With DFT (r2SCAN), we obtain for Ru₄AlSi₃ (R3, #146) a volume of 13 Å3/atom.